{"formula": "Sr₂MgIr₃As₄", "sg": "P4̄m2", "xc": "r²SCAN", "wavelength (dip in reflectance) [nm]": 400, "reflectance (dip in reflectance) [%]": 27}
{"formula": "CaCdMnF₆", "sg": "P4₂nm", "xc": "r2SCAN+U", "electron density of states mass [m_e]": 0.35, "effective density of conduction states at 300 K [per cm³]": 5.2e+18, "distance to the next conduction band of its spin [eV]": 1.22, "distance to the conduction bottom of the other spin [eV]": 0.27, "hole mass [m_e]": 6.4, "hole density of states mass [m_e]": 14}
{"formula": "rhombohedral CdSnO₃ (0001) surface", "case": "Cd termination above 3 O, from the bulk band edges", "xc": "HSE06", "surface ionization energy [eV]": 7.1}
{"formula": "Pd₅Ag₂Au₅", "sg": "C2/m", "xc": "r²SCAN", "volume [Å³ per atom]": 16}
{"formula": "K3EuSi3O8(OH)2", "sg": "Pnma", "xc": "r²SCAN", "elastic constant (C44) [GPa]": 17.5, "elastic constant (C55) [GPa]": 28.5, "elastic constant (C66) [GPa]": 28.5}
{"formula": "CsSmSiS₄", "sg": "P2₁2₁2₁", "case": "silicon-on-sulfur antisite defect (Si_S), 4a site at (0.12, 0.07, 0.22)", "xc": "HSE06", "remark": "4f levels left out", "transition level above valence band (-1/-2) [eV]": 3.03, "transition level below conduction band (-1/-2) [eV]": 0.79}
{"formula": "BiIn3Te6", "sg": "P21/m", "case": "Pb on Bi's site, in the growth that favours it most", "xc": "r2SCAN+rVV10 with HSE06 band edges", "remark": "further charges may be stable", "formation energy with Fermi level at valence band top (charge -1) [eV]": 0.07}
{"formula": "La3AgIn12", "sg": "P4/mmm", "xc": "r²SCAN", "absorption of a small sphere in water (400 to 700 nm) [μm²/μm³]": 13, "absorption of a small sphere in water (700 to 1350 nm) [μm²/μm³]": 2.7}
{"formula": "BaFe₂Ge₂", "sg": "I4/mmm", "xc": "r²SCAN", "largest atomic moment [μB]": 2.77, "magnetisation [T]": 0.00, "size of the spin polarisation at Fermi level [%]": 0.00, "lead of parallel spins over the best other order [meV per magnetic atom]": -97}
{"formula": "NaNbS₂", "sg": "P6₃/mmc", "xc": "r²SCAN", "computed least direct gap [eV]": 1.50}
{"formula": "GaN/Hf₀.₇Pr₀.₃O₁.₃₅N₀.₃₄ interface", "xc": "r2SCAN with hybrid band edges", "remark": "a learned potential made the glass; 4f levels left out", "hole barrier [eV]": -0.154}
{"formula": "B27 TiSi", "xc": "r2SCAN, harmonic", "lowest optical phonon at Γ (negative if imaginary) by r2SCAN [cm⁻¹]": 174, "highest phonon at Γ without the LO shift by r2SCAN [cm⁻¹]": 464, "lowest phonon among the waves that double the cell (negative if imaginary) by r2SCAN [cm⁻¹]": 115, "most imaginary phonon (negative, or 0 if there is none) by r2SCAN [cm⁻¹]": 0, "top of the phonon spectrum by r2SCAN [cm⁻¹]": 465, "mean phonon frequency by r2SCAN [cm⁻¹]": 297}
{"formula": "CaAg₂Te₂", "sg": "P3̄m1", "xc": "r2SCAN+rVV10 and r2SCAN", "electron Frohlich coupling": 0.514, "electron polaron binding [meV]": 11, "electron polaron mass [m_e]": 0.17, "hole Frohlich coupling": 0.872, "hole polaron binding [meV]": 18, "hole polaron mass [m_e]": 0.55}
{"formula": "YNi₂Si₂", "sg": "I4/mmm", "xc": "r²SCAN", "plasma frequency [eV]": 5.07, "rms Fermi velocity [×10⁵ m/s]": 4.88, "resistivity times mean free path [×10⁻¹⁶ Ω m²]": 10.4, "lowest plasma frequency [eV]": 4.62, "highest plasma frequency [eV]": 5.86, "resistivity times mean free path along best axis [×10⁻¹⁶ Ω m²]": 8.50}
{"formula": "Ca₂Ag₃F₈", "sg": "C2/m", "xc": "r²SCAN", "magnetisation [T]": 0.065, "spin polarisation at Fermi level [%]": -100}
{"formula": "MgZn₆Ga₆", "sg": "P6/mmm", "xc": "r²SCAN", "states at the Fermi level per eV per atom of its element (Zn 3d)": 0.013, "states at the Fermi level per eV per atom of its element (Ga 4s)": 0.12, "states at the Fermi level per eV per atom of its element (Ga 4p)": 0.30}
{"formula": "Y₆BiSb₂Se₃", "sg": "C2/m", "xc": "r2SCAN+rVV10", "reflectance (450 nm) [%]": 35, "reflectance (550 nm) [%]": 28, "reflectance (633 nm) [%]": 27, "reflectance (650 nm) [%]": 27}
{"formula": "Cu2ZnIn2Se3S2", "sg": "Cm", "xc": "r²SCAN", "computed smallest direct gap [eV]": 0.282}
{"formula": "SrNiGe₂Si", "sg": "I4mm", "xc": "r²SCAN", "colour CIELAB (L*)": 76, "colour CIELAB (a*)": -1, "colour CIELAB (b*)": -3, "colour CIELAB (C*)": 3}
{"formula": "Ca₅Sn₂As₆", "sg": "Pbam", "case": "tin-on-arsenic antisite defect (Sn_As), 4g site at (0.13, 0.8, 0), under growth conditions most favorable to the defect", "xc": "r2SCAN+rVV10 with HSE06 band edges", "formation energy with Fermi level at valence band top (charge 0) [eV]": 1.19, "formation energy with Fermi level at valence band top (charge -1) [eV]": 1.20}
{"formula": "La₅CO₄", "sg": "Immm", "xc": "r²SCAN", "permittivity at 633 nm (ε1)": -2.2, "permittivity at 633 nm (ε2)": 3.7}
{"formula": "Ca₂GeB₂O₇", "sg": "P4̄2₁m", "case": "positive charge carriers (holes)", "xc": "HSE06 + SOC", "remark": "The holes are so heavy that they may hop rather than move in bands, which the calculation assumes", "Seebeck coefficient at 300 K (doping 1e+18 per cm³) [μV/K]": 804, "Seebeck coefficient at 300 K (doping 1e+19 per cm³) [μV/K]": 605, "Seebeck coefficient at 300 K (doping 1e+20 per cm³) [μV/K]": 407, "Seebeck coefficient at 300 K (doping 1e+21 per cm³) [μV/K]": 211}
{"formula": "AgRu₂Al₃In", "sg": "Amm2", "xc": "HSE06", "energy of formation [eV per atom]": -0.3}
{"formula": "LuNbO₄", "sg": "P2/c", "case": "oxygen-site vacancy (V_O), Wyckoff site 4g, x = 0.26, y = 0.44, z = 0.98", "xc": "r2SCAN with HSE06 band edges", "remark": "further charges may be stable", "transition level above valence band (+2/+1) [eV]": 3.56, "transition level below conduction band (+2/+1) [eV]": 1.41, "transition level above valence band (+1/0) [eV]": 3.65, "transition level below conduction band (+1/0) [eV]": 1.32}